hybrid DFT (HSE06) gives CsNaMnCl$_4$ (P2$_1$/m) a calculated band gap of 5.37 eV.
DFT (r2SCAN) predicts that Sc$_3$GaZr$_3$O$_{12}$ (R3) has a calculated band gap of 4.15 eV.
DFT (r2SCAN) gives Rh$_3$InPbS$_2$ (R-3m) a colour CIELAB (L*) of 74, a colour CIELAB (a*) of 4, a colour CIELAB (b*) of 9 and a colour CIELAB (C*) of 10.
r2SCAN+rVV10 gives CsRb$_2$CuCl$_5$ (Ibam) an energy above hull of 11 meV/atom, a cohesive energy of 3.29 eV/atom and a density of 3.31 g/cm³.
HSE06 with spin–orbit coupling gives TlLuS$_2$ (R-3m) a undoped conductivity over relaxation time (900 K) of 0.00038 ×10¹⁸ per Ω m s.
DFT (r2SCAN) gives Rb$_2$MoO$_3$(SeO$_3$) (Pnma) (T = 300 K) a median speed (heat carriers along the worst direction) of 1.5 km/s.
DFT (r2SCAN) predicts that AcGe (Cmcm) has a volume of 30.3 Å³ per atom.
hybrid DFT (HSE06) predicts that FrSbO3 (R-3) has a calculated band gap of 4.19 eV.
hybrid DFT (HSE06) gives YHfGe (P4/nmm) an elastic constant C33 of 182.1 GPa, an elastic constant C44 of 56.88 GPa, a Poisson's ratio (Hill average) of 0.256, a longitudinal speed of sound in a polycrystal of 4.475 km/s, a transverse speed of sound in a polycrystal of 2.565 km/s and an elastic Debye temperature of 298.6 K.
r2SCAN+rVV10 predicts that Ra$_2$TeF$_2$ (I4/mmm) has an electron mass (in the ab plane) of 0.88 m_e and an electron mass (along c) of 0.50 m_e.
DFT (r2SCAN) gives TmCuMo2O8 (P2/c) a shear modulus of 38 GPa and a Young's modulus of 102 GPa.
hybrid DFT (HSE06) gives an Al dopant on a Ti site in Lu$_2$Ti$_4$O$_{11}$ (C2/c) (8f (0.03, 0.48, 0.4)) (remark: further charges may be stable) a transition level above valence band (+2/+1) of 0.65 eV, a transition level below conduction band (+2/+1) of 4.15 eV, a transition level above valence band (+1/-1) of 1.10 eV and a transition level below conduction band (+1/-1) of 3.71 eV.
optB88-vdW+SOC predicts that Mg$_3$Co$_4$Ga (P4/mmm) (in the unit cell of Mg$_3$Rh$_4$Ga) has a density of states within about 0.2 eV of the Fermi level of 1.320 states/eV per atom, a largest spin moment on one atom of 0.782 μB and a largest orbital moment on one atom, in size of 0.091 μB.
PET-OMAD-S (machine-learned potential) predicts that BeCu2Br4 (I-42m) has an energy of formation of -0.67 eV per atom.
DFT (r2SCAN) gives a (10-13)-oriented TiCr$_3$Al$_2$ surface (P-3m1) a surface energy of 1.97 J/m².
hybrid DFT (HSE06) predicts that Ca$_2$Pt$_3$Si (R-3m) has a lowest optical phonon at the zone centre (negative if imaginary) of 75.05 cm⁻¹.
DFT (r2SCAN) gives Mg2FeIrP2 (Ibam) a sizes of spin moments (with spin-orbit coupling, Fe) of 1.52 μB.
r2SCAN+rVV10 gives MgCr$_2$S$_4$ (P-3m1) a mean Bader basin volume (Mg) of 5.3 Å³, a mean Bader basin volume (Cr) of 9.8 Å³ and a mean Bader basin volume (S) of 24.3 Å³.
hybrid DFT (HSE06) predicts that BaCa$_2$CdCl$_8$ (P2/m) has a calculated least direct gap of 5.56 eV and a calculated band gap with spin-orbit coupling of 5.54 eV.
r2SCAN+U gives Ca$_2$Co$_3$O$_8$ (P-1) (T = 600 K) a median free path (heat carriers) of 25 nm, a median speed (heat carriers) of 3.9 km/s and a median lifetime (heat carriers) of 5.5 ps.
r2SCAN+rVV10 gives CaB$_2$O$_4$ (Pbcn) a calculated band gap of 5.97 eV.
DD-PBE0 predicts that Ba$_2$InO$_3$F (P4/nmm) ((001) in-plane biaxial strain of +2%) has a calculated smallest direct gap of 5.171 eV.
r2SCAN+rVV10 predicts that KPbDyBr$_6$ (P-31c) has a hole mass (in the ab plane) of 5.5 m_e and a hole mass (along c) of 6.8 m_e.
r2SCAN and HSE06 predicts that Ba$_5$Ru$_2$O$_9$Br$_2$ (P6$_3$/mmc) has a static permittivity of 12.4.
DFT-PBEsol predicts that W3Al2Si4 (C2) has a lowest optical phonon at the zone centre (negative if imaginary) of 113.9 cm⁻¹, an electron-phonon coupling constant λ of 0.351 and an electrons' mean free path at 300 K of 5.673 nm.
r2SCAN with HSE06 band edges predicts that interstitial H in GeS$_2$ (I-42d) (Δμ at the growth limit of lowest defect ΔH$_f$) has a formation energy with Fermi level at valence band top (charge +1) of -0.46 eV, a formation energy with Fermi level at valence band top (charge 0) of 2.01 eV and a formation energy with Fermi level at valence band top (charge -1) of 4.01 eV.
DFT (r2SCAN) gives La2IrInC (P4/mmm) a unscreened plasma energy of free electrons of 4.66 eV, a least unscreened plasma energy over polarisations of 4.37 eV, a lowest plasmon of 7.74 eV, a plasmonic quality −ε1/ε2 at 633 nm of 0.48, a sunlight absorbed by an opaque piece of 41 % and a daylight through a 10 nm film of 35 %.
r2SCAN+rVV10 with HSE06 band edges gives the monolayer GeS/Ti(10-10) interface (remark: the sheet didn't stay whole; this method failed a lab check: a barrier's change between two contacts, against spectra) an electron barrier of 0.973 eV and a hole barrier of 1.427 eV.
r2SCAN+rVV10 gives C$_{20}$H$_{20}$CoN$_2$O$_8$ (P-1) a nearest neighbours (H–O) of 0.98 Å, a nearest neighbours (H–C) of 1.08 Å, a nearest neighbours (C–O) of 1.24 Å, a nearest neighbours (N–C) of 1.34 Å, a nearest neighbours (C–C) of 1.38 Å and a nearest neighbours (Co–O) of 2.08 Å.
r2SCAN+rVV10 gives amorphous SiAlLiO$_x$ (Si:Al:Li = 62:26:12) (remark: a learned potential made the glass) a mean Born charge (Al) of 2.66 e, a mean Born charge (Li) of 1.07 e, a mean Born charge (O) of -1.65 e and a mean Born charge (Si) of 3.16 e.
r2SCAN+rVV10 predicts that C$_{10}$H$_{14}$LiN$_5$O$_3$ (P-1) has a volume of 9.8 Å³ per atom.
r2SCAN+rVV10 shifted to the HSE06 gap predicts that Li2Hf(BO3)2 (P-3) has an onset of direct absorption at 1 per μm of 7.07 eV, a calculated onset above band gap of 0.08 eV, an onset of direct absorption at 10 per μm of 7.66 eV, a direct absorption at 589 nm of 0.00 per μm and an efficiency of an ideal solar cell 0.5 μm thick by direct absorption of 0.0 %.